Calculated properties

When C<sub>8</sub>H<sub>22</sub>N<sub>8</sub>NiO<sub>10</sub> in P-1 is calculated with r2SCAN+rVV10, the energy above the ground-state hull is 110 meV atom⁻¹, the energy of cohesion is 4.40 eV/atom and the ρ is 1.93 g/cm^3.
When Sr<sub>2</sub>Mn<sub>3</sub>O<sub>8</sub> in C2/m is calculated with r2SCAN+U, the energy above the ground-state hull is 17 meV atom⁻¹ and the ρ is 4.78 g/cm^3.
When BaZnO<sub>2</sub> in P3<sub>1</sub>21 is calculated with r2SCAN meta-GGA, the energy above the ground-state hull is 0.0 meV atom⁻¹, the energy of cohesion is 4.56 eV/atom and the ρ is 5.80 g/cm^3.
We ran r2SCAN+rVV10 on Ba<sub>2</sub>SI<sub>2</sub> in R-3m and found that its energy above the ground-state hull is 99 meV atom⁻¹, its energy of cohesion is 4.23 eV/atom, its ρ is 4.39 g/cm^3 and its heat of formation with spin-orbit effects included is -2.129 eV/atom.